{"compound": "WZ gallium(III) arsenide", "system": "Zn dopant on a Ga site (Zn_Ga)", "method": "HSE06", "transition level above valence band (0/-1) [eV]": 0.04, "transition level below conduction band (0/-1) [eV]": 1.31, "experimental value": "GaAs (F-43m): defect level above the valence band 0.031 eV (for Zn, shallow acceptor); GaAs (phase not stated): defect level above the valence band 30.7 meV (for Zn, 5 K, acceptor, free-to-bound photoluminescence)"}
{"compound": "silicon pyrophosphate (SiP₂O₇)", "space_group": "#176", "system": "B dopant on a Si site (B_Si)", "method": "r2SCAN with HSE06 band edges", "remark": "further charges may be stable", "transition level above valence band (0/-1) [eV]": 2.32, "transition level below conduction band (0/-1) [eV]": 5.87}
{"compound": "silver zinc tin sulfide (Ag₂ZnSnS₄)", "space_group": "#121", "system": "Sb dopant on a Sn site (Sb_Sn)", "method": "HSE06", "transition level above valence band (+1/0) [eV]": 0.98, "transition level below conduction band (+1/0) [eV]": 0.36}
{"compound": "B3 aluminum arsenide", "system": "Si-vacancy pair (Si_Al–V_As)", "method": "r²SCAN", "remark": "Si_Al–v_As can rearrange into a lower defect", "transition level above valence band (+2/0) [eV]": 0.70, "transition level above valence band (0/-1) [eV]": 1.34}
{"compound": "HZO (HfZrO₄)", "space_group": "#65", "system": "Zr monovacancy (V_Zr)", "method": "HSE06", "transition level above valence band (+2/+1) [eV]": 0.16, "transition level below conduction band (+2/+1) [eV]": 5.14, "transition level above valence band (+1/0) [eV]": 1.01, "transition level below conduction band (+1/0) [eV]": 4.30, "transition level above valence band (0/-1) [eV]": 1.19, "transition level below conduction band (0/-1) [eV]": 4.11}
{"compound": "HfSnS₃", "space_group": "#62", "system": "In dopant on a Sn site (In_Sn)", "method": "r2SCAN+rVV10 with HSE06 band edges", "transition level above valence band (0/-1) [eV]": 0.77, "transition level below conduction band (0/-1) [eV]": 0.90}
{"compound": "Ga₄SiO₈", "space_group": "#12", "system": "Cl dopant on an O site (Cl_O), Wyck. 4i, x/a = 0.35, y/b = 0, z/c = 0.54", "method": "HSE06", "transition level above valence band (+1/0) [eV]": 3.79, "transition level below conduction band (+1/0) [eV]": 0.80, "transition level above valence band (0/-1) [eV]": 4.18, "transition level below conduction band (0/-1) [eV]": 0.41}
{"compound": "KTbS₂", "space_group": "#166", "system": "K antisite on the Tb site (K_Tb)", "method": "DD-RSH-CAM", "remark": "4f levels left out", "transition level above valence band (0/-1) [eV]": 0.98, "transition level below conduction band (0/-1) [eV]": 2.97, "transition level above valence band (-1/-2) [eV]": 1.02, "transition level below conduction band (-1/-2) [eV]": 2.92}
{"compound": "Y₂MoO₃(SeO₃)₃", "space_group": "#2", "system": "Mo antisite on the Y site (Mo_Y), Wyck. 2i, x/a = 0.2, y/b = 0.18, z/c = 0.17", "method": "r2SCAN with HSE06 band edges", "transition level above valence band (+3/+2) [eV]": 1.13, "transition level below conduction band (+3/+2) [eV]": 3.06, "transition level above valence band (+2/+1) [eV]": 1.44, "transition level below conduction band (+2/+1) [eV]": 2.74, "transition level above valence band (+1/0) [eV]": 2.87, "transition level below conduction band (+1/0) [eV]": 1.31}
{"compound": "2H-WS2", "space_group": "P63/mmc", "system": "Ge on W's site", "method": "HSE06", "remark": "further charges may be stable", "transition level above valence band (0/-1) [eV]": 0.32, "transition level below conduction band (0/-1) [eV]": 1.26, "transition level above valence band (-1/-2) [eV]": 0.98, "transition level below conduction band (-1/-2) [eV]": 0.61}
{"compound": "β-silicon carbide", "system": "N-P pair (N_C–P_Si)", "method": "r²SCAN", "transition level above valence band (+2/0) [eV]": 1.53}
{"compound": "Ag2ZnSiSe4", "space_group": "I-4", "system": "interstitial H", "method": "r2SCAN with HSE06 band edges", "transition level above valence band (+1/-1) [eV]": 1.27, "transition level below conduction band (+1/-1) [eV]": 0.70}
{"compound": "ScAlN2", "space_group": "Pmc21", "system": "Mg on Sc's site", "method": "DD-RSH-CAM", "remark": "further charges may be stable", "transition level above valence band (0/-1) [eV]": 0.98, "transition level below conduction band (0/-1) [eV]": 3.72}
{"compound": "wurtzite BeO", "space_group": "P63mc", "system": "B on Be's site next to Li on Be's site", "method": "HSE06", "remark": "some electrons of B_Be–Li_Be(-4) may be the host's own; B_Be–Li_Be(-4) may not be converged; B_Be–Li_Be(-6) can rearrange into a lower defect; some electrons of B_Be–Li_Be(-6) may be the host's own; B_Be–Li_Be(-6) may not be converged", "transition level above valence band (-4/-6) [eV]": 9.40, "transition level below conduction band (-4/-6) [eV]": 0.18}
{"compound": "K₂LiInAs₂", "space_group": "#64", "system": "Li monovacancy (V_Li)", "method": "HSE06", "transition level above valence band (0/-1) [eV]": 0.07, "transition level below conduction band (0/-1) [eV]": 1.35}
{"compound": "MgCd₄Te₅", "space_group": "#160", "system": "Mg monovacancy (V_Mg)", "method": "r2SCAN+rVV10 with HSE06 band edges", "transition level above valence band (-1/-2) [eV]": 0.80, "transition level below conduction band (-1/-2) [eV]": 0.98}